Simulation summary

compound	space group	theory	calculated E_g (direct) [eV]
tetragonal As2Pt4Sb2Zr3	I-42m	HSE06	1.554
triclinic AuCdF5	P-1	GW (G0W0@HSE06)	7.107